First-principles data

We ran r2SCAN+rVV10 on cotunnite-type tin(II) chloride (space group Pnma, #62) and found that its nearest neighbours (Sn–Cl) is 2.64 Å.